Calculations on ilmenite-type zinc tin trioxide (R-3, rhombohedral) with HISS yield a lowest zone-center optical phonon frequency (negative if imaginary) of 120.7 cm⁻¹. Calculations on CrAsSe (P2$_1$3, cubic) with MACE-MPA-0 (machine-learned potential) yield a lowest zone-center optical phonon frequency (negative if imaginary) of 80.65 cm⁻¹. Calculations on Mg$_2$Sn$_2$SSe$_3$ (Pmm2, orthorhombic) with r²SCAN yield a lowest zone-center optical phonon frequency (negative if imaginary) of -99.92 cm⁻¹. Calculations on selenium(IV) oxide (P4$_2$/mbc, tetragonal) (-2% equibiaxial strain in (001)) with HSE06+D3(BJ) yield a lowest zone-center optical phonon frequency (negative if imaginary) of 44.91 cm⁻¹. Calculations on InGaTeS$_5$ (P1, triclinic) with PBEsol yield a lowest zone-center optical phonon frequency (negative if imaginary) of 51.03 cm⁻¹. With r²SCAN, we obtain for Nb$_4$Co (I4/m, tetragonal) (constrained to the Nb$_4$Rh lattice) a lowest zone-center optical phonon frequency (negative if imaginary) of 113.4 cm⁻¹. With r²SCAN, we obtain for NaCaAt3 (P63/mmc) (at 3 GPa) a lowest zone-center optical phonon frequency (negative if imaginary) of -70.85 cm⁻¹, an average electronic part of the relative permittivity of 4.188, a directionally averaged long-wavelength refractive index of 2.046 and a double refraction (n$_e$ − n$_o$) of -0.060. With CHGNet 0.3.0+D3(BJ) (machine-learned potential), we obtain for LiHgBr$_3$ (C2/m, monoclinic) a lowest zone-center optical phonon frequency (negative if imaginary) of 14.16 cm⁻¹. With GFN1-xTB (tight binding), we obtain for WNbS4 (P-6m2) a lowest zone-center optical phonon frequency (negative if imaginary) of 14.79 cm⁻¹. Calculations on Fe$_2$Pd$_3$Zn (P4/mmm, tetragonal) with PBEsol yield a lowest zone-center optical phonon frequency (negative if imaginary) of 86.81 cm⁻¹. Calculations on CsKGe$_2$Bi$_2$ (P3m1, trigonal) with PET-OMat-S (machine-learned potential) yield a lowest zone-center optical phonon frequency (negative if imaginary) of 26.57 cm⁻¹. With rVV10, we obtain for Li2ThBr6 (P-31m) a lowest zone-center optical phonon frequency (negative if imaginary) of 42.11 cm⁻¹.